r²SCAN run on Sc4NiZnGa2 (space group R-3m) finished: states at the Fermi level per eV per atom of its element (Sc 3d) = 0.61, states at the Fermi level per eV per atom of its element (Ni 3d) = 0.52, states at the Fermi level per eV per atom of its element (Zn 3d) = 0.010, states at the Fermi level per eV per atom of its element (Ga 4s) = 0.012, states at the Fermi level per eV per atom of its element (Ga 4p) = 0.17
r²SCAN run on C14 Laves phase UNi₂ finished: states at the Fermi level per eV per atom of its element (U 6d) = 0.38, states at the Fermi level per eV per atom of its element (U 5f) = 1.51, states at the Fermi level per eV per atom of its element (Ni 3d) = 0.41
r²SCAN run on Y₅PtGa₂ (space group No. 140) finished: states at the Fermi level per eV per atom of its element (Y 4d) = 0.87, states at the Fermi level per eV per atom of its element (Pt 5d) = 0.16, states at the Fermi level per eV per atom of its element (Ga 4s) = 0.015, states at the Fermi level per eV per atom of its element (Ga 4p) = 0.38
r2SCAN+rVV10 run on NbVCTe₂ (space group No. 156) finished: states at the Fermi level per eV per atom of its element (Nb 4d) = 0.30, states at the Fermi level per eV per atom of its element (V 3d) = 0.56, states at the Fermi level per eV per atom of its element (C 2p) = 0.029, states at the Fermi level per eV per atom of its element (Te 5s) = 0.004, states at the Fermi level per eV per atom of its element (Te 5p) = 0.13
r²SCAN run on La₂TiIr₄Ge₃ (space group No. 115) finished: states at the Fermi level per eV per atom of its element (La 5d) = 0.59, states at the Fermi level per eV per atom of its element (La 4f) = 0.086, states at the Fermi level per eV per atom of its element (Ti 3d) = 1.03, states at the Fermi level per eV per atom of its element (Ir 5d) = 0.29, states at the Fermi level per eV per atom of its element (Ge 4s) = 0.031, states at the Fermi level per eV per atom of its element (Ge 4p) = 0.31
r²SCAN run on K₂Hg₃IrO₆ (space group No. 12) finished: states at the Fermi level per eV per atom of its element (Hg 5d) = 0.011, states at the Fermi level per eV per atom of its element (Ir 5d) = 0.37, states at the Fermi level per eV per atom of its element (O 2p) = 0.074
r²SCAN run on MgAu₈In₂ (space group No. 71) finished: states at the Fermi level per eV per atom of its element (Au 5d) = 0.093, states at the Fermi level per eV per atom of its element (In 5s) = 0.16, states at the Fermi level per eV per atom of its element (In 5p) = 0.39
r²SCAN run on Ca2SnGe2 (space group P4/mbm) finished: states at the Fermi level per eV per atom of its element (Ca 3d) = 0.22, states at the Fermi level per eV per atom of its element (Sn 5s) = 0.15, states at the Fermi level per eV per atom of its element (Sn 5p) = 0.27, states at the Fermi level per eV per atom of its element (Ge 4s) = 0.056, states at the Fermi level per eV per atom of its element (Ge 4p) = 0.44
r²SCAN run on FeCoGa₂ (space group No. 123) finished: states at the Fermi level per eV per atom of its element (Fe 3d) = 0.70, states at the Fermi level per eV per atom of its element (Co 3d) = 0.35, states at the Fermi level per eV per atom of its element (Ga 4s) = 0.004, states at the Fermi level per eV per atom of its element (Ga 4p) = 0.12
r²SCAN run on ordered CoRh₂Ga₀.₅Al₀.₅ (space group No. 123) finished: states at the Fermi level per eV per atom of its element (Co 3d) = 0.67, states at the Fermi level per eV per atom of its element (Rh 4d) = 0.20, states at the Fermi level per eV per atom of its element (Ga 4s) = 0.022, states at the Fermi level per eV per atom of its element (Ga 4p) = 0.093, states at the Fermi level per eV per atom of its element (Al 3p) = 0.084
r²SCAN run on Mg₂Co₅GaSi₂ (space group No. 127) finished: states at the Fermi level per eV per atom of its element (Co 3d) = 0.41, states at the Fermi level per eV per atom of its element (Ga 4s) = 0.005, states at the Fermi level per eV per atom of its element (Ga 4p) = 0.15, states at the Fermi level per eV per atom of its element (Si 3p) = 0.10
r²SCAN run on YMg₇Zn₅ (space group No. 44) finished: states at the Fermi level per eV per atom of its element (Y 4d) = 0.86, states at the Fermi level per eV per atom of its element (Zn 3d) = 0.005
r2SCAN+rVV10 run on La7Bi3N2 (space group I4/mmm) finished: states at the Fermi level per eV per atom of its element (La 5d) = 1.12, states at the Fermi level per eV per atom of its element (La 4f) = 0.15, states at the Fermi level per eV per atom of its element (Bi 6s) = 0.007, states at the Fermi level per eV per atom of its element (Bi 6p) = 0.13, states at the Fermi level per eV per atom of its element (N 2p) = 0.079
r²SCAN run on LaCoGa4 (space group Cmcm) finished: states at the Fermi level per eV per atom of its element (La 5d) = 0.36, states at the Fermi level per eV per atom of its element (La 4f) = 0.094, states at the Fermi level per eV per atom of its element (Co 3d) = 0.68, states at the Fermi level per eV per atom of its element (Ga 4s) = 0.041, states at the Fermi level per eV per atom of its element (Ga 4p) = 0.20
r²SCAN run on ScMg2Zr (space group P4/mmm) finished: states at the Fermi level per eV per atom of its element (Sc 3d) = 1.20, states at the Fermi level per eV per atom of its element (Zr 4d) = 1.36
r2SCAN+rVV10 run on PdCrTe₆ (space group No. 2) finished: states at the Fermi level per eV per atom of its element (Pd 4d) = 0.33, states at the Fermi level per eV per atom of its element (Cr 3d) = 0.44, states at the Fermi level per eV per atom of its element (Te 5s) = 0.020, states at the Fermi level per eV per atom of its element (Te 5p) = 0.35
r²SCAN run on Sc₁₂Ni₆Cu (space group No. 204) finished: states at the Fermi level per eV per atom of its element (Sc 3d) = 1.08, states at the Fermi level per eV per atom of its element (Ni 3d) = 0.34, states at the Fermi level per eV per atom of its element (Cu 3d) = 0.031
r²SCAN run on Co₆BP (space group No. 5) finished: states at the Fermi level per eV per atom of its element (Co 3d) = 0.67, states at the Fermi level per eV per atom of its element (B 2p) = 0.14, states at the Fermi level per eV per atom of its element (P 3p) = 0.19
r²SCAN run on Hf₄AgIn₅ (space group No. 123) finished: states at the Fermi level per eV per atom of its element (Hf 5d) = 0.84, states at the Fermi level per eV per atom of its element (Ag 4d) = 0.042, states at the Fermi level per eV per atom of its element (In 5s) = 0.033, states at the Fermi level per eV per atom of its element (In 5p) = 0.21
r²SCAN run on Sc₁₂Co₆Sb (space group No. 204) finished: states at the Fermi level per eV per atom of its element (Sc 3d) = 0.45, states at the Fermi level per eV per atom of its element (Co 3d) = 0.38, states at the Fermi level per eV per atom of its element (Sb 5s) = 0.007, states at the Fermi level per eV per atom of its element (Sb 5p) = 0.069
r²SCAN run on Y₁₀Si₆B (space group No. 162) finished: states at the Fermi level per eV per atom of its element (Y 4d) = 0.59, states at the Fermi level per eV per atom of its element (Si 3p) = 0.11, states at the Fermi level per eV per atom of its element (B 2p) = 0.43
r²SCAN run on Mg7Pd2In2 (space group Immm) finished: states at the Fermi level per eV per atom of its element (Pd 4d) = 0.092, states at the Fermi level per eV per atom of its element (In 5s) = 0.057, states at the Fermi level per eV per atom of its element (In 5p) = 0.48
r²SCAN run on PdPtAuZn (space group No. 99) finished: states at the Fermi level per eV per atom of its element (Pd 4d) = 0.17, states at the Fermi level per eV per atom of its element (Pt 5d) = 0.34, states at the Fermi level per eV per atom of its element (Au 5d) = 0.15, states at the Fermi level per eV per atom of its element (Zn 3d) = 0.009
r²SCAN run on Co3Ni3Si2 (space group R3m) finished: states at the Fermi level per eV per atom of its element (Co 3d) = 0.98, states at the Fermi level per eV per atom of its element (Ni 3d) = 1.04, states at the Fermi level per eV per atom of its element (Si 3p) = 0.24